Crystal & Symmetry & Functional & Remark & Result \\
\hline
tetragonal RbCrCl$_2$ & P4/mmm & DFT (r2SCAN) & - & magnetic moment 0.00 μB/formula unit \\
triclinic PdIn$_{31}$Te$_{16}$Se$_{32}$ & P1 & r²SCAN+rVV10 & the magnetic order is undecided & net magnetic moment 1.00 μB per formula unit \\
tetragonal CoCu$_3$Al$_4$ & P4/mmm & vdW-DF-cx & - & total spin moment 0.21 μB per formula unit \\
cubic Ag$_3$TaTe$_4$ & P$\bar{4}$3m & r²SCAN+rVV10 & - & net magnetic moment 0.00 μB/formula unit \\
double perovskite Sr$_2$DyNbO$_6$ & - & DFT (r2SCAN) & 4f moments left out & total spin moment 0.00 μB/formula unit \\
tetragonal Fe$_5$Rh$_4$Ni & P4/m & SCAN & another spin order may be lower & total spin moment 21.11 μB per formula unit \\
cubic manganese(II) fluoride & Fd$\bar{3}$m & DFT (r2SCAN) & - & magnetic moment 5.00 μB per formula unit \\
monoclinic MnAu$_3$Al & P2$_1$/m & DFT (PBEsol) & other calculations of this phase find no net moment & magnetic moment 3.94 μB per formula unit \\
monoclinic Mn$_5$B$_2$ & C2/c & DFT (PBEsol) & another spin order may be lower & magnetic moment per formula unit 1.78 μB \\
rhombohedral MnSr$_{2}$LiH$_{6}$ & R$\bar{3}$m, No. 166 & r²SCAN+rVV10 & - & total spin moment per formula unit 0.00 μB \\
tetragonal Y$_4$Nb$_3$VO$_{16}$ & P$\bar{4}$ & r²SCAN+rVV10 & - & net moment 0.00 μB/formula unit \\
cubic ErPtP & F$\bar{4}$3m & rVV10+U & another spin order may be lower & net magnetic moment 3.01 μB/formula unit \\
RhAcN & P4/mmm & DFT (r2SCAN) & - & total magnetic moment 0.00 μB/formula unit \\
orthorhombic Co$_2$FeGe & Cmcm & DFT (r2SCAN) & - & net magnetic moment 5.97 μB/formula unit \\
orthorhombic CuBrCl & Cmc2$_1$ & r²SCAN+rVV10 & - & magnetic moment 0.00 μB per formula unit \\
hexagonal Zr$_2$Fe$_3$Al & P6$_3$/mmc & DFT (PBE) & other calculations of this phase find no net moment & net moment 3.35 μB/formula unit \\
CuSiS & P-3m1 & DFT (r2SCAN) & - & net moment 0.00 μB/formula unit \\
orthorhombic Ba$_2$GeSi & Amm2 & r²SCAN+rVV10 & - & total magnetic moment 0.00 μB per formula unit \\
monoclinic Ag$_8$Sn$_3$WTe$_4$S$_8$ & Cm & r²SCAN+rVV10 & - & total spin moment 0.00 μB/formula unit \\
monoclinic Fe$_3$CoPd$_4$ & C2/m & DFT (PBEsol) & - & total spin moment per formula unit 11.97 μB \\
trigonal Zr$_4$P$_3$Cl$_2$ & P$\bar{3}$m1 & rev-vdW-DF2 & - & net magnetic moment per formula unit 0.00 μB \\
tetragonal Sn$_2$GeO$_6$ & P4$_2$/mnm & r²SCAN+rVV10 & - & net magnetic moment 0.00 μB/formula unit \\
orthorhombic terbium chromite & - & DFT (r2SCAN) & 4f moments left out & net moment per formula unit 0.00 μB \\
hexagonal Hf$_3$Zr & P$\bar{6}$m2 & DFT (r2SCAN) & - & net magnetic moment per formula unit 0.00 μB \\